formula, space group, method, result
TaTi2MoP4, Pmm2, DFT (LDA), conventional cell volume (8 atoms) 117.4 Å³
Sn3Zr3C4Ge2, P3m1, DFT (LDA), cell volume V 226.8 Å³; number of atoms in the cell 12
In₂NAs, "P4̄m2, no. 115", PET-OMat-S (machine-learned potential), volume of the unit cell (4 atoms) 88.51 Å³
CaCuO₂, "Cmmm, no. 65", DFT (r2SCAN), unit cell volume 187.5 Å³; number of atoms in the cell 16; volume per atom 11.72 Å³